Computed values

Task: estimate the DFT-r2SCAN result for ordered BaCuAs₀.₅P₀.₅ (P6̄m2).
Answer: absolute value of eQV_zz/h at the arsenic nucleus 44.2 MHz, position of the highest-frequency peak in the arsenic NQR spectrum 22.1 MHz, electric field gradient V_zz at P -3.61 ×10²¹ V/m² and EFG asymmetry (P) 0.00

Task: estimate the DFT-r2SCAN result for Nb₂LaFr₃O₈ (P3̄m1).
Answer: absolute value of eQV_zz/h at the niobium nucleus 2.31 MHz and position of the highest-frequency peak in the niobium NQR spectrum 0.385 MHz

Task: estimate the DFT-r2SCAN result for RuLuCa₂O₆ (P2₁/c).
Answer: absolute value of eQV_zz/h at the lutetium nucleus 337 MHz, position of the highest-frequency peak in the lutetium NQR spectrum 65.0 MHz, electric field gradient V_zz at Ru -1.05 ×10²¹ V/m², EFG asymmetry (Ru) 0.83, absolute value of eQV_zz/h at the ruthenium nucleus 11.7 MHz and position of the highest-frequency peak in the ruthenium NQR spectrum 3.18 MHz

Task: estimate the DFT-r2SCAN result for HgRb₂GeO₄ (I4̄).
Answer: absolute value of eQV_zz/h at the oxygen nucleus 6.10 MHz and position of the highest-frequency peak in the oxygen NQR spectrum 1.77 MHz

Q: What does r2SCAN+U give for PuLiK₂Br₆ (P2₁/c)?
A: The absolute value of eQV_zz/h at the lithium nucleus is 0.014 MHz and the position of the highest-frequency peak in the lithium NQR spectrum is 0.007 MHz.

Q: What does DFT-r2SCAN give for AlBa₂Ge₂ (Ibam)?
A: The absolute value of eQV_zz/h at the aluminum nucleus is 3.43 MHz, the position of the highest-frequency peak in the aluminum NQR spectrum is 1.01 MHz, the electric field gradient V_zz at Ge is -2.78 ×10²¹ V/m², the EFG asymmetry (Ge) is 0.42, the absolute value of eQV_zz/h at the germanium nucleus is 13.2 MHz and the position of the highest-frequency peak in the germanium NQR spectrum is 2.16 MHz.

Q: What does DFT-r2SCAN give for Ni₂YbH₆ (P6/mmm)?
A: The absolute value of eQV_zz/h at the hydrogen nucleus is 0.034 MHz and the position of the highest-frequency peak in the hydrogen NQR spectrum is 0.029 MHz.

Task: estimate the r2SCAN+rVV10 result for Na2BaSnS4 (I-42m).
Answer: absolute value of eQV_zz/h at the barium nucleus 28.3 MHz, position of the highest-frequency peak in the barium NQR spectrum 14.2 MHz, electric field gradient V_zz at Sn 1.65 ×10²¹ V/m², EFG asymmetry (Sn) 0.00, electric field gradient V_zz at S 13.3 ×10²¹ V/m² and EFG asymmetry (S) 0.18

Q: What does DFT-r2SCAN give for ZnAu₂La (Pnma)?
A: The absolute value of eQV_zz/h at the zinc nucleus is 9.33 MHz and the position of the highest-frequency peak in the zinc NQR spectrum is 2.72 MHz.

Task: estimate the DFT-r2SCAN result for Zn₄Rh₂Y (P4₂/mnm).
Answer: absolute value of eQV_zz/h at the zinc nucleus 15.4 MHz and position of the highest-frequency peak in the zinc NQR spectrum 4.43 MHz

Q: What does DFT-r2SCAN give for ordered Pd₇In₀.₅Ga₀.₅ (P4/mmm)?
A: The absolute value of eQV_zz/h at the gallium nucleus is 6.64 MHz and the position of the highest-frequency peak in the gallium NQR spectrum is 3.32 MHz.

Task: estimate the r2SCAN+rVV10 result for NbLiFr₂S₄ (P1̄).
Answer: absolute value of eQV_zz/h at the niobium nucleus 19.0 MHz and position of the highest-frequency peak in the niobium NQR spectrum 3.04 MHz

Task: estimate the r2SCAN+U+rVV10 result for HfCu₂NaCl₈ (P1̄).
Answer: absolute value of eQV_zz/h at the copper nucleus 32.0 MHz, position of the highest-frequency peak in the copper NQR spectrum 16.0 MHz, electric field gradient V_zz at Hf -13.1 ×10²¹ V/m², EFG asymmetry (Hf) 0.14, absolute value of eQV_zz/h at the hafnium nucleus 1065 MHz and position of the highest-frequency peak in the hafnium NQR spectrum 228 MHz

Task: estimate the DFT-r2SCAN result for PtMg₂Ca (Pnma).
Answer: absolute value of eQV_zz/h at the magnesium nucleus 11.1 MHz and position of the highest-frequency peak in the magnesium NQR spectrum 3.08 MHz

Q: What does DFT-r2SCAN give for BaCuAl6 (P4/mmm)?
A: The absolute value of eQV_zz/h at the copper nucleus is 2.31 MHz and the position of the highest-frequency peak in the copper NQR spectrum is 1.16 MHz.

Q: What does r2SCAN+rVV10 give for CsRb3K4I8 (R-3m)?
A: The absolute value of eQV_zz/h at the rubidium nucleus is 2.75 MHz and the position of the highest-frequency peak in the rubidium NQR spectrum is 1.44 MHz.